Simulation summary

Task: estimate the r2SCAN+rVV10 result for I2Pb (Pnma).
Answer: unit cell volume (12 atoms) 463.6 Å³

Task: estimate the PET-OMAD-S (machine-learned potential) result for As5Ta3 (Pmmm).
Answer: unit cell volume (8 atoms) 132.9 Å³

Q: What does DFT-PBEsol give for In3P5Sc2 (R-3m)?
A: The unit cell volume (hexagonal axes, 30 atoms) is 588.8 Å³ and the volume per atom is 19.63 Å³.

Task: estimate the DFT-PBEsol result for BiGaO3 (P63/mmc).
Answer: unit cell volume 134.5 Å³ and number of atoms in the cell 10

Task: estimate the DFT (LDA) result for zinc-blende AlAs.
Answer: unit cell volume 179.1 Å³ and number of formula units Z 4

Q: What does DFT-PBEsol give for FeNi3S8 (R-3)?
A: The unit cell volume (hexagonal axes) is 491.8 Å³ and the number of formula units Z is 3.

Q: What does PET-MAD-S 1.6+D3(BJ) (machine-learned potential) give for HgS3TeZn3 (R3m)?
A: The unit cell volume (hexagonal axes) is 541.9 Å³ and the number of formula units Z is 3.

Task: estimate the DFT-PBEsol result for HfPt3Sn3Zr2 (Amm2).
Answer: unit cell volume 349.7 Å³ and number of atoms in the cell 18

Task: estimate the DFT (r2SCAN) result for Cu (Fm-3m).
Answer: unit cell volume (4 atoms) 45.84 Å³ and volume per atom 11.46 Å³

Q: What does DFT-PBEsol give for Co5Ta2W (Pmmm)?
A: The unit cell volume (Z = 1) is 98.85 Å³ and the volume per atom is 12.36 Å³.

Task: estimate the rVV10 result for C4H11NO2 (P21/c).
Answer: unit cell volume 547.4 Å³ and number of atoms in the cell 72

Task: estimate the DFT (r2SCAN) result for IrKSe2 (P-3m1).
Answer: unit cell volume 92.71 Å³ and number of atoms in the cell 4

Q: What does PET-OMat-S (machine-learned potential) give for NbW (Cmmm)?
A: The unit cell volume (4 atoms) is 68.34 Å³.

Task: estimate the DFT-PBEsol result for In4AlP3Bi2 (I-4m2).
Answer: unit cell volume 577.3 Å³, number of atoms in the cell 20 and volume per atom 28.86 Å³

Task: estimate the DFT (r2SCAN) result for iridarsenite (As2Ir).
Answer: unit cell volume 211.7 Å³ and number of atoms in the cell 12

Q: What does r2SCAN+U give for CuF8Li6 (I4/mmm)?
A: The unit cell volume is 270.0 Å³, the number of atoms in the cell is 30 and the volume per atom is 9.000 Å³.

Task: estimate the TPSS result for tau-MnAl (P4/mmm).
Answer: unit cell volume 25.94 Å³ and number of atoms in the cell 2

Q: What does HSE06+D3 give for α-IrV (Cmmm)?
A: The unit cell volume (Z = 4) is 103.4 Å³.

Task: estimate the PET-OMat-S (machine-learned potential) result for NbO8Ru2W (P2/m) (remark: doubtful: it relaxed to a cell whose proportions differ from the given one's by over 8%).
Answer: unit cell volume 137.9 Å³ and number of formula units Z 1

Task: estimate the DFT-PBE result for GeSi4Sn (I-4m2).
Answer: unit cell volume (Z = 2) 278.0 Å³ and volume per atom 23.17 Å³

Task: estimate the r2SCAN+U result for AcCuO2 (R-3m).
Answer: unit cell volume (hexagonal axes) 238.0 Å³ and number of atoms in the cell 12

Task: estimate the rev-vdW-DF2 result for MgCd2SnO4 (Imm2).
Answer: unit cell volume (16 atoms) 265.3 Å³

Q: What does DFT (r2SCAN) give for H3NaSi (R3m)?
A: The unit cell volume (hexagonal axes, 15 atoms) is 216.9 Å³.

Task: estimate the DFT (r2SCAN) result for HfMo3V2 (Cmmm).
Answer: unit cell volume 187.2 Å³ and number of atoms in the cell 12

Q: What does DFT-PBE give for CaMgO2 (R-3m)?
A: The unit cell volume (hexagonal axes, 12 atoms) is 141.8 Å³.

Task: estimate the DFT-PBEsol result for Ag2W3 (Fmmm).
Answer: unit cell volume (20 atoms) 321.1 Å³

Q: What does DFT (r2SCAN) give for F2O2PbSr (P-4m2)?
A: The unit cell volume (6 atoms) is 87.96 Å³.

Task: estimate the r2SCAN+rVV10 result for MoO6Sb2 (Pc).
Answer: unit cell volume (Z = 2) 250.6 Å³

Task: estimate the PET-MAD-S 1.6 (machine-learned potential) result for Ag3Bi2ScSe6 (P-3m1).
Answer: unit cell volume 286.7 Å³ and number of formula units Z 1

Task: estimate the DFT (r2SCAN) result for Nb2O6Sr (P63/m).
Answer: unit cell volume 261.7 Å³ and number of formula units Z 2

Task: estimate the DFT (r2SCAN) result for Au2NiSn (P4/mmm).
Answer: unit cell volume 67.13 Å³ and number of atoms in the cell 4

Task: estimate the DFT (r2SCAN) result for CaClI (P3m1).
Answer: unit cell volume 106.0 Å³ and number of atoms in the cell 3